With r²SCAN+U shifted to the HSE06 gap, we obtain for FeTi5(PO4)6 (P1) a calculated onset above band gap of 0.00 eV, an onset of direct absorption at 10 per μm of 1.32 eV, a direct absorption at 589 nm of 2.1 per μm and an efficiency of an ideal solar cell 0.5 μm thick by direct absorption of 23.0 %.

With r²SCAN+rVV10 shifted to the HSE06 gap, we obtain for K3Bi2InS6 (C2/m) a calculated onset above band gap of 0.52 eV, an onset of direct absorption at 10 per μm of 3.19 eV, a direct absorption at 589 nm of 0.00 per μm and an efficiency of an ideal solar cell 0.5 μm thick by direct absorption of 4.1 %.

Calculations on Na3ScSb2S6 (C2/m) with r²SCAN shifted to the HSE06 gap yield a calculated onset above band gap of 0.48 eV, an onset of direct absorption at 10 per μm of 2.56 eV, a direct absorption at 589 nm of 0.00 per μm and an efficiency of an ideal solar cell 0.5 μm thick by direct absorption of 10.1 %.

Calculations on Cu2CdGeTe3S (Cm) with r²SCAN+rVV10 shifted to the HSE06 gap yield a calculated onset above band gap of 0.18 eV, an onset of direct absorption at 10 per μm of 1.65 eV, a direct absorption at 589 nm of 31 per μm and an efficiency of an ideal solar cell 0.5 μm thick by direct absorption of 22.1 %.

Calculations on C14H13N5O5 (P-1) with r²SCAN+rVV10 shifted to the HSE06 gap yield a calculated onset above band gap of 0.05 eV, an onset of direct absorption at 10 per μm of 2.64 eV, a direct absorption at 589 nm of 0.00 per μm and an efficiency of an ideal solar cell 0.5 μm thick by direct absorption of 8.6 %.

With r²SCAN+rVV10 shifted to the HSE06 gap, we obtain for NaGaTeSe (Cc) a calculated onset above band gap of 0.16 eV, an onset of direct absorption at 10 per μm of 3.38 eV, a direct absorption at 589 nm of 0.00 per μm and an efficiency of an ideal solar cell 0.5 μm thick by direct absorption of 7.9 %.

Calculations on DyBi2O4I (P4/mmm) with r²SCAN shifted to the HSE06 gap (remark: 4f levels left out) yield a calculated onset above band gap of 0.54 eV, an onset of direct absorption at 10 per μm of 3.56 eV, a direct absorption at 589 nm of 0.00 per μm and an efficiency of an ideal solar cell 0.5 μm thick by direct absorption of 6.5 %.

Calculations on CsTcF8 (P4/nmm) with r²SCAN shifted to the HSE06 gap yield a calculated onset above band gap of 0.40 eV, an onset of direct absorption at 10 per μm of 3.65 eV, a direct absorption at 589 nm of 0.00 per μm and an efficiency of an ideal solar cell 0.5 μm thick by direct absorption of 3.5 %.

Calculations on CaFeAs2O7 (P21/c) with r²SCAN+U shifted to the HSE06 gap yield a calculated onset above band gap of 1.91 eV, an onset of direct absorption at 10 per μm of 5.56 eV, a direct absorption at 589 nm of 0.00 per μm and an efficiency of an ideal solar cell 0.5 μm thick by direct absorption of 0.5 %.

Calculations on MgPtIrO6 (P-31c) with r²SCAN shifted to the HSE06 gap yield a calculated onset above band gap of 0.04 eV, an onset of direct absorption at 10 per μm of 1.37 eV, a direct absorption at 589 nm of 46 per μm and an efficiency of an ideal solar cell 0.5 μm thick by direct absorption of 31.5 %.

Calculations on Sr2NH (R-3m) with r²SCAN shifted to the HSE06 gap yield a calculated onset above band gap of 0.09 eV, an onset of direct absorption at 10 per μm of 3.16 eV, a direct absorption at 589 nm of 0.00 per μm and an efficiency of an ideal solar cell 0.5 μm thick by direct absorption of 6.8 %.

Calculations on C14H14N4O3 (P-1) with r²SCAN+rVV10 shifted to the HSE06 gap yield a calculated onset above band gap of 0.07 eV, an onset of direct absorption at 10 per μm of 2.90 eV, a direct absorption at 589 nm of 0.00 per μm and an efficiency of an ideal solar cell 0.5 μm thick by direct absorption of 10.6 %.

Calculations on BaSn3S4 (Pm) with r²SCAN+rVV10 shifted to the HSE06 gap yield a calculated onset above band gap of 0.02 eV, an onset of direct absorption at 10 per μm of 2.14 eV, a direct absorption at 589 nm of 8.5 per μm and an efficiency of an ideal solar cell 0.5 μm thick by direct absorption of 31.1 %.

With r²SCAN+rVV10 shifted to the HSE06 gap, we obtain for HgGeSe (Pmn21) a calculated onset above band gap of 0.77 eV, an onset of direct absorption at 10 per μm of 1.93 eV, a direct absorption at 589 nm of 21 per μm and an efficiency of an ideal solar cell 0.5 μm thick by direct absorption of 8.6 %.

With r²SCAN+rVV10 shifted to the HSE06 gap, we obtain for Ba3CeTiS6 (R-3c) a calculated onset above band gap of 0.10 eV, an onset of direct absorption at 10 per μm of 2.13 eV, a direct absorption at 589 nm of 5.7 per μm and an efficiency of an ideal solar cell 0.5 μm thick by direct absorption of 16.2 %.

With r²SCAN shifted to the HSE06 gap, we obtain for AgRuF5 (C2/c) a calculated onset above band gap of 0.11 eV, an onset of direct absorption at 10 per μm of 3.00 eV, a direct absorption at 589 nm of 0.00 per μm and an efficiency of an ideal solar cell 0.5 μm thick by direct absorption of 10.5 %.

Calculations on Ba4Ag4Si2Te9 (Pbam) with r²SCAN+rVV10 shifted to the HSE06 gap yield a calculated onset above band gap of 0.66 eV, an onset of direct absorption at 10 per μm of 2.18 eV, a direct absorption at 589 nm of 8.1 per μm and an efficiency of an ideal solar cell 0.5 μm thick by direct absorption of 15.2 %.

Calculations on Ba2Cd2O2TeS (P3m1) with r²SCAN shifted to the HSE06 gap + SOC yield a calculated onset above band gap of 1.47 eV, an onset of direct absorption at 10 per μm of 3.38 eV, a direct absorption at 589 nm of 0.28 per μm and an efficiency of an ideal solar cell 0.5 μm thick by direct absorption of 8.6 %.

With r²SCAN+U shifted to the HSE06 gap, we obtain for Ca2InMoO6 (P21/c) a calculated onset above band gap of 0.10 eV, an onset of direct absorption at 10 per μm of 3.97 eV, a direct absorption at 589 nm of 2.2 per μm and an efficiency of an ideal solar cell 0.5 μm thick by direct absorption of 13.1 %.

With r²SCAN+rVV10 shifted to the HSE06 gap, we obtain for TlBa2DyS5 (Cmc21) (remark: 4f levels left out) a calculated onset above band gap of 0.04 eV, an onset of direct absorption at 10 per μm of 2.88 eV, a direct absorption at 589 nm of 3.8 per μm and an efficiency of an ideal solar cell 0.5 μm thick by direct absorption of 27.2 %.

Calculations on SrAu2GeSe2S2 (C2) with r²SCAN+rVV10 shifted to the HSE06 gap yield a calculated onset above band gap of 1.12 eV, an onset of direct absorption at 10 per μm of 2.96 eV, a direct absorption at 589 nm of 0.31 per μm and an efficiency of an ideal solar cell 0.5 μm thick by direct absorption of 10.4 %.

Calculations on Zr2AtBr5 (Amm2) with r²SCAN shifted to the HSE06 gap + SOC yield a calculated onset above band gap of 0.22 eV, an onset of direct absorption at 10 per μm of 1.16 eV and an efficiency of an ideal solar cell 0.5 μm thick by direct absorption of 21.7 %.

With r²SCAN shifted to the HSE06 gap, we obtain for SrGaSbO (P63mc) a calculated onset above band gap of 0.39 eV, a direct absorption at 589 nm of 3.3 per μm and an efficiency of an ideal solar cell 0.5 μm thick by direct absorption of 16.8 %.

With r²SCAN shifted to the HSE06 gap, we obtain for Rb2Y2BiO6 (C2/m) a calculated onset above band gap of 1.68 eV, an onset of direct absorption at 10 per μm of 2.76 eV, a direct absorption at 589 nm of 0.00 per μm and an efficiency of an ideal solar cell 0.5 μm thick by direct absorption of 2.6 %.